LaCu3Cr4O12 (space group Im-3) by PBEsol with ACBN0's U's → calculated band gap by ACBN0 0.24 eV